Computed values

triclinic ZnInGaSe2S2 (P1); r²SCAN (remark: signs depend on the cell's orientation); ionic contribution to the clamped EO tensor element r41 -0.79 pm/V; ionic contribution to the clamped EO tensor element r52 -0.73 pm/V; ionic contribution to the clamped EO tensor element r63 -0.36 pm/V; ionic contribution to the clamped EO tensor element r43 -0.20 pm/V; ionic contribution to the clamped EO tensor element r11 -0.21 pm/V; ionic contribution to the clamped EO tensor element r53 -0.23 pm/V
cubic lithium zinc phosphide (LiZnP) (F-43m); r²SCAN (remark: signs depend on the cell's orientation); ionic contribution to the clamped EO tensor element r41 1.21 pm/V
tetragonal barium titanium germanate (Ba2TiGe2O8) (P4bm); r²SCAN (remark: signs depend on the cell's orientation); ionic contribution to the clamped EO tensor element r51 4.73 pm/V; ionic contribution to the clamped EO tensor element r13 1.62 pm/V; ionic contribution to the clamped EO tensor element r33 -0.25 pm/V
ZnSnP2 (P-4m2); r²SCAN (remark: signs depend on the cell's orientation); ionic contribution to the clamped EO tensor element r51 -0.66 pm/V; ionic contribution to the clamped EO tensor element r13 -0.92 pm/V
tetragonal MgCd2ZnTe4 (I-4); r2SCAN and r2SCAN+rVV10 (remark: signs depend on the cell's orientation); ionic contribution to the clamped EO tensor element r63 0.69 pm/V; ionic contribution to the clamped EO tensor element r41 0.42 pm/V; ionic contribution to the clamped EO tensor element r51 0.03 pm/V; ionic contribution to the clamped EO tensor element r13 0.00 pm/V
monoclinic Ag2TeSe2S (Cc); r2SCAN and r2SCAN+rVV10 (remark: signs depend on the cell's orientation); ionic contribution to the clamped EO tensor element r33 -14.9 pm/V; ionic contribution to the clamped EO tensor element r31 5.41 pm/V; ionic contribution to the clamped EO tensor element r23 -8.42 pm/V; ionic contribution to the clamped EO tensor element r13 -7.81 pm/V; ionic contribution to the clamped EO tensor element r53 1.43 pm/V; ionic contribution to the clamped EO tensor element r42 -6.15 pm/V
monoclinic Cu2SiS3; r²SCAN (remark: signs depend on the cell's orientation); ionic contribution to the clamped EO tensor element r21 0.82 pm/V; ionic contribution to the clamped EO tensor element r62 0.76 pm/V; ionic contribution to the clamped EO tensor element r42 0.62 pm/V; ionic contribution to the clamped EO tensor element r11 -0.65 pm/V; ionic contribution to the clamped EO tensor element r23 0.14 pm/V; ionic contribution to the clamped EO tensor element r31 0.45 pm/V
tetragonal Zn3BeTe4 (I-42m); r2SCAN and r2SCAN+rVV10 (remark: signs depend on the cell's orientation); ionic contribution to the clamped EO tensor element r63 0.08 pm/V; ionic contribution to the clamped EO tensor element r41 0.04 pm/V
rhombohedral Bi2ZnPdO6 (R3); r²SCAN (remark: signs depend on the cell's orientation); ionic contribution to the clamped EO tensor element r13 5.71 pm/V; ionic contribution to the clamped EO tensor element r33 3.46 pm/V; ionic contribution to the clamped EO tensor element r51 4.58 pm/V; ionic contribution to the clamped EO tensor element r11 -3.39 pm/V; ionic contribution to the clamped EO tensor element r41 -2.58 pm/V; ionic contribution to the clamped EO tensor element r22 1.56 pm/V
orthorhombic trilithium arsenate (Li3AsO4) (Pmn21); r²SCAN (remark: signs depend on the cell's orientation); ionic contribution to the clamped EO tensor element r33 -0.83 pm/V; ionic contribution to the clamped EO tensor element r13 0.38 pm/V; ionic contribution to the clamped EO tensor element r23 0.45 pm/V; ionic contribution to the clamped EO tensor element r51 0.29 pm/V; ionic contribution to the clamped EO tensor element r42 0.31 pm/V
cubic TiAuGa (F-43m); r²SCAN (remark: signs depend on the cell's orientation); ionic contribution to the clamped EO tensor element r41 -0.48 pm/V
β-mercury(II) iodate; r2SCAN and r2SCAN+rVV10 (remark: signs depend on the cell's orientation); ionic contribution to the clamped EO tensor element r22 6.00 pm/V; ionic contribution to the clamped EO tensor element r61 5.16 pm/V; ionic contribution to the clamped EO tensor element r52 2.75 pm/V; ionic contribution to the clamped EO tensor element r12 1.65 pm/V; ionic contribution to the clamped EO tensor element r43 0.65 pm/V; ionic contribution to the clamped EO tensor element r32 0.21 pm/V
triclinic Sn2B2O5 (P1); r²SCAN (remark: signs depend on the cell's orientation); ionic contribution to the clamped EO tensor element r23 -1.74 pm/V; ionic contribution to the clamped EO tensor element r11 -0.62 pm/V; ionic contribution to the clamped EO tensor element r13 0.93 pm/V; ionic contribution to the clamped EO tensor element r51 -0.51 pm/V; ionic contribution to the clamped EO tensor element r32 0.42 pm/V; ionic contribution to the clamped EO tensor element r31 -0.20 pm/V
SrCaNF (R3m); r²SCAN (remark: signs depend on the cell's orientation); ionic contribution to the clamped EO tensor element r51 -1.71 pm/V; ionic contribution to the clamped EO tensor element r22 2.02 pm/V; ionic contribution to the clamped EO tensor element r13 -1.73 pm/V; ionic contribution to the clamped EO tensor element r33 0.28 pm/V
Cu2ZnZrS4 (I-42m); r²SCAN (remark: signs depend on the cell's orientation); ionic contribution to the clamped EO tensor element r41 -1.33 pm/V; ionic contribution to the clamped EO tensor element r63 -0.47 pm/V
tetragonal BaSrAg2Te2F2 (P4mm); r²SCAN (remark: signs depend on the cell's orientation); ionic contribution to the clamped EO tensor element r13 1.10 pm/V; ionic contribution to the clamped EO tensor element r33 -0.36 pm/V; ionic contribution to the clamped EO tensor element r51 -0.24 pm/V
BaAgAuGeS4 (C2); r2SCAN and r2SCAN+rVV10 (remark: signs depend on the cell's orientation); ionic contribution to the clamped EO tensor element r43 2.48 pm/V; ionic contribution to the clamped EO tensor element r61 -4.36 pm/V; ionic contribution to the clamped EO tensor element r32 1.09 pm/V; ionic contribution to the clamped EO tensor element r22 0.70 pm/V; ionic contribution to the clamped EO tensor element r12 -1.12 pm/V; ionic contribution to the clamped EO tensor element r41 -1.07 pm/V
hexagonal Tb3WO6(BO3) (P63); r²SCAN (remark: signs depend on the cell's orientation); ionic contribution to the clamped EO tensor element r33 1.52 pm/V; ionic contribution to the clamped EO tensor element r13 0.21 pm/V; ionic contribution to the clamped EO tensor element r41 -0.11 pm/V; ionic contribution to the clamped EO tensor element r51 -0.04 pm/V
Ag2HfF6 (P-62m); r²SCAN (remark: signs depend on the cell's orientation); ionic contribution to the clamped EO tensor element r11 1.06 pm/V
ZnGaAlSe4 (I-4); r²SCAN (remark: signs depend on the cell's orientation); ionic contribution to the clamped EO tensor element r63 -0.10 pm/V; ionic contribution to the clamped EO tensor element r41 0.00 pm/V; ionic contribution to the clamped EO tensor element r13 0.08 pm/V; ionic contribution to the clamped EO tensor element r51 0.11 pm/V
cristobalite-type BPO4 (I-4); r²SCAN (remark: signs depend on the cell's orientation); ionic contribution to the clamped EO tensor element r63 -0.06 pm/V; ionic contribution to the clamped EO tensor element r41 -0.07 pm/V; ionic contribution to the clamped EO tensor element r13 -0.35 pm/V; ionic contribution to the clamped EO tensor element r51 -0.23 pm/V
tetragonal Ga2GeSe (I-42d); r²SCAN (remark: signs depend on the cell's orientation); ionic contribution to the clamped EO tensor element r63 -0.13 pm/V; ionic contribution to the clamped EO tensor element r41 -0.41 pm/V
orthorhombic CaMg2MoN4 (Pmn21); r²SCAN (remark: signs depend on the cell's orientation); ionic contribution to the clamped EO tensor element r13 -0.31 pm/V; ionic contribution to the clamped EO tensor element r51 -0.06 pm/V; ionic contribution to the clamped EO tensor element r33 -0.03 pm/V; ionic contribution to the clamped EO tensor element r23 0.00 pm/V; ionic contribution to the clamped EO tensor element r42 0.06 pm/V
CdZnS2 (P-4m2); r²SCAN (remark: signs depend on the cell's orientation); ionic contribution to the clamped EO tensor element r51 1.02 pm/V; ionic contribution to the clamped EO tensor element r13 0.63 pm/V